First-principles data

MnGe₄Se₅ in I4 | r²SCAN | splitting between the top valence band and the next same-spin band: 0.10 eV
Na₂Mn₃Cl₈ in R3̄m | HSE06 | maximum absolute local magnetic moment on Mn (atomic-sphere integration): 4.52 μB
LiBaErS₃ in Cmcm | r²SCAN | absolute value of eQV_zz/h at the barium nucleus: 8.44 MHz | highest Ba NQR frequency: 4.69 MHz
CaAgSeCl in R3̄m | LDA | lowest optical phonon frequency at Γ (imaginary shown as negative): 50.17 1/cm
NaAgZnF₄ in Imma, Na on the Ag site (NaAg), in the growth environment that most promotes this defect | r2SCAN with HSE06 band edges (remark: Its formation energy is below zero at every Fermi level, so either the crystal takes up this defect in bulk, or a competing phase that would limit it isn't listed) | energy of formation for net charge 0 with the electron chemical potential at the VBM: -0.14 eV
LaAuAs in P6₃/mmc | r²SCAN | shortest Au–As bond length: 2.69 Å | shortest La–Au bond length: 3.05 Å | shortest La–As bond length: 3.15 Å
Ag₂FeCrO₄ in P3̄m1 | r2SCAN+U | depth of the other spin channel's band edge below the valence band maximum: 0.28 eV | conduction band edge splitting ΔEc between spin channels: 0.19 eV
Li₂Cd₂TeO₆ in C2/m | r²SCAN | Cd 4d PDOS per atom integrated over occupied states: 9.9 | cadmium 4d band centre (filled states only, valence band top at zero): -6.52 eV | Te 5s PDOS per atom integrated over occupied states: 0.7 | tellurium 5s band centre (filled states only, valence band top at zero): -9.15 eV | Te 5p PDOS per atom integrated over occupied states: 1.3 | tellurium 5p band centre (filled states only, valence band top at zero): -4.93 eV
Y₂ScCuAl₃Ge₂ in Amm2 | r²SCAN | average Bader charge of Y: 1.55 e | average Bader charge of Sc: 1.50 e | average Bader charge of Cu: -2.00 e | average Bader charge of Al: 0.60 e | average Bader charge of Ge: -2.20 e
RuBrCl₅ in C2/c | r2SCAN+rVV10 | [101]-direction electron mass: 5.9 m_e | electron mass parallel to the b-axis: 9.9 m_e | electron effective mass along an axis tilted 18 degrees from [101̄]: 42 m_e
SrZrPI in R3m, (112̄0) slab, film thickness 8.1 Å | rMS-RPBEl | surface ionization potential (IP): 2.09 eV
Ge(SO4)2·2H2O in P21/c | r2SCAN+rVV10 | in-plane electron effective mass: 0.86 m_e | electron density-of-states effective mass: 0.85 m_e | effective density of states in the conduction band at 300 K: 2e+19 cm^-3 | energy separation to the next conduction band: 0.77 eV | effective mass of a hole (m*h): 7.5 m_e | hole effective mass parallel to the layers: 5.8 m_e
Ca2MgFeO6 in C2/m | r2SCAN+U | magnetization M: 0.40 μB per atom
NbFe4P2 in P42/mnm | r²SCAN | absorption cross section per unit volume of a small sphere in water from 400 to 700 nm: 13 μm²/μm³ | absorption cross section per unit volume of a small sphere in water from 700 to 1350 nm: 4.7 μm²/μm³
MnAl₂TeO₈ in Cmmm, T = 600 K | r2SCAN+U | intragrain lattice thermal conductivity along a for a grain size of 100 nm: 11 W m-1 K-1 | single-grain lattice thermal conductivity κl (b axis, 100 nm grain): 6.5 W m-1 K-1 | c-axis lattice thermal conductivity of a single 100 nm grain: 14 W m-1 K-1
C₁₄H₁₆N₂O₂S in P1̄ | r2SCAN+rVV10 | mean atomic volume: 8.9 Å^3/atom
Pb(AsF₆)F in P1̄, (1̄31) slab, terminated by a half-occupied layer of F, with a half-occupied layer of As₂F₁₀, 2 F, Pb, Pb, a half-occupied layer of F and As₂F₁₀ beneath | r2SCAN+rVV10 | theoretical Eg,surf: 5.01 eV
YRhTe in F4̄3m | r²SCAN | highest polar LO phonon frequency: 200 1/cm
2H-WSe2 in P63/mmc, Cl on Se's site next to a vacancy of W | r²SCAN (remark: at or just beyond a band edge in HSE06) | (1+/0) thermodynamic transition level above the valence band edge: -0.12 eV
Zr₃AlO in Pm3̄m | r2SCAN+rVV10 | mean atomic volume: 17.4 Å^3/atom
Ba3SrIrO6 in R-3c | r²SCAN | average Bader volume per Ba atom: 23.6 Å3 | average Bader volume per Sr atom: 16.8 Å3 | average Bader volume per Ir atom: 12.2 Å3 | average Bader volume per O atom: 14.1 Å3
LaInO₃ (lanthanum indium oxide) in P2₁/m, T = 600 K | r²SCAN | median speed of heat-carrying phonons along the highest-κ direction: 2.4 km/s | median lifetime of phonons carrying heat along the best-conducting direction: 6.7 ps
Sn₃(PO₄)₂ (tin(II) orthophosphate) in C2/c | r²SCAN | ΔHf: -1.97 eV per atom
CuIrSiS₄ in Imma | r²SCAN | elastic stiffness C44: 84.0 GPa | elastic stiffness C55: 82.0 GPa | elastic stiffness C66: 53.4 GPa
SrAg₂Si₂ in I4/mmm | r²SCAN | energy below which phonons contribute half of the electrical resistivity at 77 K: 11 meV
NiSeO₄·H₂O in C2/c | r2SCAN+U | shortest H–O bond length: 0.99 Å | shortest Se–O bond length: 1.64 Å | shortest Ni–O bond length: 2.03 Å
LuCuO₂ in P6₃/mmc, holes | r2SCAN with spin–orbit coupling | thermoelectric power at 900 K and a carrier density of 1e+18 cm⁻³: 885 μV K⁻¹ | thermoelectric power at 900 K and a carrier density of 1e+19 cm⁻³: 687 μV K⁻¹ | thermoelectric power at 900 K and a carrier density of 1e+20 cm⁻³: 488 μV K⁻¹ | thermoelectric power at 900 K and a carrier density of 1e+21 cm⁻³: 289 μV K⁻¹
wolframite-type ScNbO4 in P2/c, neutral O vacancy, site 4g at 0.28 0.39 0.06, O-rich | r²SCAN | unrelaxed formation energy E_f: 6.29 eV | variation of the total magnetic moment: 0.0 μB
Ca2(SO3)2·H2O in Pbcn | r²SCAN | bulk elastic modulus: 57 GPa
GaPSe₄ in I4̄ | r2SCAN+rVV10 | √⟨u²⟩ per Cartesian component for Ga at 0 K: 0.045 Å | √⟨u²⟩ per Cartesian component for P at 0 K: 0.047 Å | √⟨u²⟩ per Cartesian component for Se at 0 K: 0.047 Å
La₆PtN₄ in Cmcm | r²SCAN | average Bader volume per La atom: 22.1 Å3 | average Bader volume per Pt atom: 33.7 Å3 | average Bader volume per N atom: 16.8 Å3
Ba₂Ag₃ZnAl₄ in P4̄m2 | PBEsol | density of states N(E) averaged over approximately EF ± 0.4 eV: 0.605 states/eV per atom